First-principles data

crystal; symmetry; functional; computed E_g (insulating spin channel) [eV]
Eu2Co(SO4)2(TeO3)2; P-1; r2SCAN meta-GGA; 2.28
Yb2MgIrO6; R-3; r2SCAN meta-GGA; 3.36